Computed values

We ran r2SCAN meta-GGA on monoclinic Zn2GaAsO6 in C2/c and found that its average QTAIM atomic volume of Zn is 10.2 Å³, its average QTAIM atomic volume of Ga is 7.1 Å³, its average QTAIM atomic volume of As is 6.0 Å³ and its average QTAIM atomic volume of O is 11.9 Å³.
We ran DFT (PBEsol) on trigonal MoSiGe in P3_212 and found that its minimum optical phonon frequency ω_min at the Γ point (imaginary modes negative) is 149.8 cm^-1.
When p-type transport in trigonal SrMg2Sb2 in P-3m1 is calculated with HSE06 with spin–orbit coupling, the thermoelectric power (TEP) at 300 K with doping of 1e+18 per cubic centimetre is 430 uV/K, the thermoelectric power (TEP) at 300 K with doping of 1e+19 per cubic centimetre is 236 uV/K, the thermoelectric power (TEP) at 300 K with doping of 1e+20 per cubic centimetre is 83 uV/K and the thermoelectric power (TEP) at 300 K with doping of 1e+21 per cubic centimetre is 23 uV/K.
We ran DFT (PBEsol) on trigonal SnGe6C in P3m1 (uniaxial strain ∥ [0001]: +2.25%) (remark: without LO-TO splitting) and found that its top zone-centre optical mode is 564 cm^-1.
When tetragonal Zr4TiN5 in I4/m is calculated with r2SCAN meta-GGA, the bulk modulus is 263 GPa.
When tetragonal LaCu6As2 in P4/mmm is calculated with DFT (PBEsol), the average volume per atom is 15 Å³/atom.
We ran r²SCAN+rVV10 on monoclinic Y4Sb2TeSe in P2/m and found that its elastic shear modulus is 41.5 GPa, its E-modulus is 104 GPa, its Poisson coefficient is 0.25, its volumetric mass density is 5.98 g/cc, its bulk modulus B is 69.5 GPa and its A_U is 1.4.
When hexagonal V4GaC2As in P-6m2 is calculated with r2SCAN meta-GGA, the elastic shear modulus is 128 GPa, the E-modulus is 315 GPa, the Poisson coefficient is 0.23, the volumetric mass density is 6.55 g/cc, the bulk modulus B is 196 GPa and the A_U is 0.30.
We ran r²SCAN+rVV10 on cubic Mg3CdTe4 in P-43m and found that its electric field gradient asymmetry η at the tellurium nucleus is 0.00.
We ran PET-OMat-S (machine-learned potential) on hexagonal SrPdIn in P-62m and found that its elastic constant C44 is 28.68 GPa, its ν (Hill average) is 0.324, its isotropic aggregate V_P is 3.435 km/s, its aggregate shear-wave velocity V_S is 1.754 km/s and its elastic-constant Debye temperature T_D is 198.6 K.
When Si in Cm is calculated with r2SCAN meta-GGA, the convex hull distance ΔE_hull is 87 meV per atom, the cohesive energy of the solid is 4.58 eV per atom and the volumetric mass density is 2.18 g/cc. In the lab, Si (diamond, Fd-3m) shows a cohesive energy of 4.66 eV per atom (0 K). In the lab, Si (phase not stated) shows a density of 2.33 g/cm³ (77 K).
When orthorhombic Na3AgH4 in Pmn2_1 is calculated with r2SCAN meta-GGA, the average partial charge on sodium by Bader partitioning is 0.83 e, the average partial charge on silver by Bader partitioning is -0.04 e and the average partial charge on hydrogen by Bader partitioning is -0.61 e.